First-principles data

formula & space group & functional & remark & total magnetic moment per formula unit [μ_B] \\
\hline
PtCoNi6 & P4/mmm & DFT-PBE & another spin order may be lower & 5.83 \\
Rb2W3O9(SeO3) & P63 & DFT-r2SCAN & - & 0.00 \\
Mg3In2N4 & P-3m1 & DFT-r2SCAN & - & 0.00 \\
YbPO4 & I41/amd & LAK & in its own antiferromagnetic order & 0.00 \\
Hf3GaN & Cmcm & DFT-PBEsol & - & 0.00 \\
Cu2MgSnTe4 & I-42m & DFT-r2SCAN & - & 0.00 \\
YCoMnF7 & P212121 & r²SCAN+U & - & 0.00 \\
BaCaMnO4 & I4mm & DFT-HSE06 & - & 0.00 \\
CsAg2OsBr8 & P-1 & r²SCAN+rVV10 & - & 0.00 \\
gadolinium tantalate & P21/c & DFT-r2SCAN & - & 0.00 \\
Sc3SiN2 & P63/mmc & DFT-r2SCAN & - & 0.00 \\
CuFeNi4 & Pmmm & DFT-PBEsol & - & 4.60 \\
HfMoSe3Te & Pm & DFT-HSE06 & another spin order may be lower & 2.09 \\
Ba2Er2O5 & C2/m & r²SCANh & another spin order may be lower & 6.00 \\
Heusler TiMnCo2 & - & DFT-r2SCAN & - & 5.01 \\
Er3CSe2 & Immm & DFT-r2SCAN & 4f moments left out & 0.00 \\